Calculated properties

compound	symmetry	system	method	result
tetragonal Be<sub>2</sub>GeO<sub>4</sub>	I-42d	temperature: 300	Boltzmann equation in r2SCAN	Tr(κ<sub>L</sub>)/3 at 300 K from DFT (r2SCAN) and the Boltzmann transport equation 50.60 W m⁻¹ K⁻¹; worst-direction phonon thermal conductivity k<sub>ph</sub> at 300 K (Boltzmann transport, r2SCAN) 49.74 W m⁻¹ K⁻¹; ratio of maximum to minimum directional lattice thermal conductivity at 300 K from the Boltzmann transport equation with the r2SCAN functional 1.03; r2SCAN Boltzmann-equation mean phonon linewidth relative to frequency at 300 K 0.39 %; relative coherence contribution to the lattice thermal conductivity at 300 K (BTE, r2SCAN) 0.88 %
orthorhombic BeGaAlO<sub>4</sub>	Pnma	temperature: 300	Boltzmann equation in r2SCAN	Tr(κ<sub>L</sub>)/3 at 300 K from DFT (r2SCAN) and the Boltzmann transport equation 16.06 W m⁻¹ K⁻¹; lattice thermal conductivity along the least conductive direction at 300 K (r2SCAN) 10.6 W m⁻¹ K⁻¹; ratio of maximum to minimum directional lattice thermal conductivity at 300 K from the Boltzmann transport equation with the r2SCAN functional 1.89; r2SCAN Boltzmann-equation mean phonon linewidth relative to frequency at 300 K 0.96 %; relative coherence contribution to the lattice thermal conductivity at 300 K (BTE, r2SCAN) 3.20 %
HgCd2ZnSe4	Pmn21	temperature: 300	Boltzmann equation in r2SCAN+rVV10	Tr(κ<sub>L</sub>)/3 at 300 K from DFT (r2SCAN) and the Boltzmann transport equation 1.19 W m⁻¹ K⁻¹; worst-direction phonon thermal conductivity k<sub>ph</sub> at 300 K (Boltzmann transport, r2SCAN) 1.06 W m⁻¹ K⁻¹; ratio of maximum to minimum directional lattice thermal conductivity at 300 K from the Boltzmann transport equation with the r2SCAN functional 1.22; mean phonon Γ/ω (r2SCAN+vdW, 300 K) 3.9 %; relative coherence contribution to the lattice thermal conductivity at 300 K (BTE, r2SCAN) 10.04 %
AlIrO3	P63/mmc	temperature: 300	Boltzmann equation in r2SCAN	Tr(κ<sub>L</sub>)/3 at 300 K from DFT (r2SCAN) and the Boltzmann transport equation 116.61 W m⁻¹ K⁻¹; lattice thermal conductivity along the least conductive direction at 300 K (r2SCAN) 39.0 W m⁻¹ K⁻¹; ratio of maximum to minimum directional lattice thermal conductivity at 300 K from the Boltzmann transport equation with the r2SCAN functional 3.99; r2SCAN Boltzmann-equation mean phonon linewidth relative to frequency at 300 K 0.29 %; relative coherence contribution to the lattice thermal conductivity at 300 K (BTE, r2SCAN) 0.18 %
tetragonal Hf<sub>4</sub>Zr<sub>6</sub>Co<sub>9</sub>AuSn<sub>2</sub>Bi<sub>8</sub>	P-4	temperature: 300	Boltzmann equation in r2SCAN	Tr(κ<sub>L</sub>)/3 at 300 K from DFT (r2SCAN) and the Boltzmann transport equation 7.05 W m⁻¹ K⁻¹; worst-direction phonon thermal conductivity k<sub>ph</sub> at 300 K (Boltzmann transport, r2SCAN) 6.32 W m⁻¹ K⁻¹; ratio of maximum to minimum directional lattice thermal conductivity at 300 K from the Boltzmann transport equation with the r2SCAN functional 1.35; r2SCAN Boltzmann-equation mean phonon linewidth relative to frequency at 300 K 0.60 %